Computed values

compound	space group	case	method	remark	result
In3AlN3As	Pm	neutral vacancy on the indium sublattice (site 3 of 3), 32-site supercell	r2SCAN+rVV10	-	density of states within about 0.4 eV of the Fermi level 0.208 states/eV per atom
RuO2	Pa-3	Si substituting for O, 3.12% Si	MS0	-	density of states within about 0.4 eV of the Fermi level 0.453 states/eV per atom
Zr4N3	C2/m	neutral N vacancy (site 2 of 2), 42-atom cell	DFT-HSE06	-	density of states within about 0.4 eV of the Fermi level 0.333 states/eV per atom
La2Ni4AgSi3	P-4m2	-	DFT-r2SCAN	-	density of states within about 0.4 eV of the Fermi level 0.658 states/eV per atom
CaRh2Ge2	I4/mmm	neutral vacancy on the germanium sublattice, 25-site supercell	DFT-r2SCAN	-	density of states within about 0.4 eV of the Fermi level 0.405 states/eV per atom
Ba4SrCa3	P4/mmm	neutral antisite strontium on the barium sublattice, 32-site supercell	DFT-r2SCAN	-	density of states within about 0.4 eV of the Fermi level 1.521 states/eV per atom
Sc3Ti3Rh4In6	Amm2	-	DFT-PBEsol	-	density of states within about 0.4 eV of the Fermi level 0.627 states/eV per atom
Ta2Ge	I4/mcm	tin-on-germanium substitution, dopant: Sn, 25%	DFT-r2SCAN	-	density of states within about 0.4 eV of the Fermi level 0.572 states/eV per atom
WTiMo2S8	Imm2	-	DFT (LDA)	-	density of states within about 0.4 eV of the Fermi level 0.295 states/eV per atom
YbPd2Si	Pnma	-	DFT-r2SCAN	doubtful	density of states within about 0.4 eV of the Fermi level 3.706 states/eV per atom
MoRu6Al5	Immm	iridium-on-ruthenium substitution (next to 7 Al and 1 Mo), 1 in every 12 substituted	DFT-PBEsol	doubtful: it relaxed to a cell whose proportions differ from the given one's by over 8%	density of states within about 0.4 eV of the Fermi level 0.467 states/eV per atom
Pd4Ag	C2/m	indium-on-palladium substitution (next to 4 Ag and 8 Pd), 1 in every 28 substituted	r2SCAN+D3(BJ)	-	density of states within about 0.4 eV of the Fermi level 1.244 states/eV per atom
Sr3Rh2Cu	R-3c	-	r2SCAN+rVV10	-	density of states within about 0.4 eV of the Fermi level 0.578 states/eV per atom
RuCo5	P-3m1	iridium-on-cobalt substitution (site 4 of 5), dopant: Ir, 10%	DFT-PBEsol	-	density of states within about 0.4 eV of the Fermi level 1.092 states/eV per atom; spin polarisation near the Fermi level -22.48 %; net spin moment of the cell 13.85 μB; largest spin moment on one atom 1.688 μB
TiNb3S8	C2/m	-	DFT (LDA)	-	density of states within about 0.4 eV of the Fermi level 0.483 states/eV per atom
PtPd9Sn2	P4/mmm	-	OFR2	-	density of states within about 0.4 eV of the Fermi level 0.918 states/eV per atom
Hf3Zr4TiN8	Cm	neutral Hf vacancy (site 3 of 3), 48-atom cell	DFT-r2SCAN	-	density of states within about 0.4 eV of the Fermi level 0.293 states/eV per atom
TaS2	R-3m	-	SCAN+rVV10	-	density of states within about 0.4 eV of the Fermi level 0.425 states/eV per atom
MgHfPd2	Cmmm	-	HISS	-	density of states within about 0.4 eV of the Fermi level 0.412 states/eV per atom
Ca2IrAgC	P4/mmm	neutral C vacancy, 30-atom cell	DFT-r2SCAN	-	density of states within about 0.4 eV of the Fermi level 0.396 states/eV per atom
Sr4BiP2	I-42d	-	DFT-PBEsol	-	density of states within about 0.4 eV of the Fermi level 0.726 states/eV per atom; shear modulus (Hill average) 14.86 GPa; Young's modulus (Hill average) 39.20 GPa; elastic constant C11 67.02 GPa; elastic constant C12 21.59 GPa; elastic constant C13 15.15 GPa
Sc4ZrS	C2/c	P = 2 GPa	BEEF-vdW	-	density of states within about 0.4 eV of the Fermi level 1.053 states/eV per atom
Ba2Pt2SnSbGe4	Amm2	-	HSE12s+SOC	doubtful: the average over energy may be far from the value at the Fermi level itself, and can even change the other way	density of states within about 0.4 eV of the Fermi level 0.280 states/eV per atom
Ti5Pb3	P63/mcm	uniaxial strain ε = +2.4% along [0001]	DFT-PBEsol	-	density of states within about 0.4 eV of the Fermi level 1.082 states/eV per atom; energy relative to the unstrained cell 5.876 meV/atom; uniaxial stress, positive in tension 4.197 GPa